Calculated properties

Crystal	Space group	Functional	Result
AcAlO$_3$	Pm$\bar{3}$m	r2SCAN meta-GGA	unit cell volume 57.65 Å³; number of atoms in the cell 5; volume per atom 11.53 Å³
CeTiGe2	P4/mmm	r2SCAN meta-GGA	conventional cell volume 171.1 Å³; number of formula units Z 2; volume per atom 21.39 Å³
PbZn3Te4	P-43m	TM	volume of the unit cell 257.3 Å³; number of formula units Z 1
KCrF$_3$ (potassium chromium trifluoride)	Fmmm	r²SCAN+U	unit cell volume (Z = 8) 579.6 Å³
InN$_5$Sc$_4$	R$\bar{3}$m	DFT (PBEsol)	volume of the conventional unit cell (hexagonal axes) 344.1 Å³; number of formula units Z 3
CoNi$_2$Pd$_3$Si$_3$	P3m1	MACE-MPA-0 (machine-learned potential)	cell volume (Z = 1) 132.9 Å³
Co$_3$NbRh$_3$W	P$\bar{4}$m2	DFT (PBE)	cell volume 106.1 Å³; number of formula units Z 1
Al$_9$Ge$_7$Mn$_8$	P4mm	r2SCAN meta-GGA	cell volume (Z = 1) 355.9 Å³
Mo$_3$O$_{12}$Tl$_2$	R$\bar{3}$	r²SCAN+U	unit cell volume (hexagonal axes, 102 atoms) 2023 Å³
Ru₂PtCoAl₄	No. 123	DFT (PBEsol)	unit cell volume (8 atoms) 103.9 Å³
ScPt2Sn	P4/mmm	AM05	cell volume (4 atoms) 69.60 Å³
CaO$_6$PbTi$_2$	P4/mmm	DFT (PBEsol)	unit cell volume 116.9 Å³; number of atoms in the cell 10
Ag$_3$BaGa$_4$PdSr	I2$_1$2$_1$2$_1$	DFT (PBEsol)	unit cell volume 858.2 Å³; number of atoms in the cell 40; volume per atom 21.45 Å³
AsMgPSn	I2$_1$2$_1$2$_1$	r2SCAN meta-GGA	volume of the conventional unit cell 420.5 Å³; number of formula units Z 4
FNSi	Pca2$_1$	r²SCAN+D4	unit cell volume 136.9 Å³; number of formula units Z 4
AlGaN$_3$Sc	Imm2	PET-MAD-S 1.6 (machine-learned potential)	unit cell volume (12 atoms) 116.1 Å³